crystal	symmetry	theory	result
johannsenite (CaMnSi2O6)	-	r2SCAN+U	conventional cell volume (40 atoms) 462.8 Å³
orthorhombic K2PbBi2	#72	vdW-DF2	conventional cell volume (20 atoms) 946.6 Å³; volume per atom 47.33 Å³
trigonal ScYN2	#164	r²SCAN	conventional cell volume (12 atoms) 156.6 Å³
trigonal LiCo3Ni4H2	#164	r²SCAN	conventional cell volume 89.60 Å³; number of atoms in the cell 10